Simulation summary

| crystal | functional | result |
|---|---|---|
| AlP doped to 10^16.4 cm⁻³ with zinc, grown at 550 °C in 10^−3.5 bar of hydrogen with the anion chemical potential a fraction 0.8 of the way from the anion-poor to the anion-rich limit, and subsequently annealed at 350 °C | VASP (PBEsol with hybrid band edges) | log10 of the holes per cm³ 15.23; log10 of the compensating charge per cm³ 16.28; supersaturation -0.147 eV |
| GaSe containing 10^18 Mg atoms/cm³, grown at 800 °C and anion richness 1 (0 = anion-poor, 1 = anion-rich) | VASP (PBEsol with hybrid band edges) | log10 of the holes per cm³ 15.18; acceptor level 0.225 eV; log10 of the solubility per cm³ 16.84 |
| (P, S)-codoped ZnTe (10^17.5 and 10^17.5 cm⁻³, respectively) grown at 700 °C and an anion share of 0.5 | HSE (33% exact exchange) defect energies in mass action | log10 of the holes per cm³ 17.42; supersaturation -0.393 eV |
| (P, In)-codoped CdTe (10^17.5 and 10^16.3 cm⁻³, respectively) grown at 900 °C and an anion share of 0.3 | VASP (PBEsol with hybrid band edges) | log10 of the holes per cm³ 17.30; log10 of the solubility per cm³ 18.63; supersaturation -0.458 eV |
| InP containing 10^17 Mg atoms/cm³, grown at 600 °C and anion richness 0.7 (0 = anion-poor, 1 = anion-rich) | Our DFT code (r²SCAN) | log10 of the holes per cm³ 16.98; supersaturation -0.518 eV |
| GaSb, doped with 10^19 cm⁻³ Be, grown at 500 °C with anion share 0.6 | VASP (PBEsol with hybrid band edges) | log10 of the holes per cm³ 19.00; acceptor level 0.0101 eV; log10 of the compensating charge per cm³ 14.33; supersaturation -0.205 eV |
| beryllium-doped GaAs containing 50 mol% GaP, with a dopant concentration of 10^17.1 cm⁻³, after growth in 10^−3.5 bar of hydrogen at 480 °C and anion share 0.6 followed by annealing at 350 °C | Our DFT code (r²SCAN) | log10 of the holes per cm³ 17.08; supersaturation -0.766 eV |
| (Zn, S)-codoped GaAs (10^20.7 and 10^17.3 cm⁻³, respectively) grown at 1000 °C and an anion share of 0.68 | HSE (33% exact exchange) defect energies in mass action | log10 of the holes per cm³ 20.52; log10 of the compensating charge per cm³ 19.86; log10 of the solubility per cm³ 20.34; supersaturation 0.143 eV |
| GaAs containing 10^20.1 Be atoms/cm³, grown at 900 °C and anion richness 0.56 (0 = anion-poor, 1 = anion-rich) | VASP (PBEsol with hybrid band edges) | log10 of the holes per cm³ 20.06; acceptor level 0.0202 eV; log10 of the solubility per cm³ 20.31; supersaturation -0.0665 eV |
| BP containing 10^19.8 Be atoms/cm³, grown at 1100 °C and anion richness 0.25 (0 = anion-poor, 1 = anion-rich) | HSE06 (33% exact exchange in cubic BN) defect energies in mass action | log10 of the holes per cm³ 19.78; log10 of the solubility per cm³ 19.09; supersaturation 0.399 eV |
| gallium-doped silicon grown at 900 °C with a dopant concentration of 10^19.63 cm⁻³ | VASP (PBEsol) | log10 of the holes per cm³ 19.63; acceptor level 0.0362 eV; supersaturation -0.0739 eV |
| WSe2 doped to 10^19.6 cm⁻³ with niobium, grown at 900 °C in 10^−3.5 bar of hydrogen with the anion chemical potential a fraction 0.3 of the way from the anion-poor to the anion-rich limit, and subsequently annealed at 425 °C | HSE06 defect energies with mass action | log10 of the holes per cm³ 18.76; log10 of the solubility per cm³ 20.89; supersaturation -0.745 eV |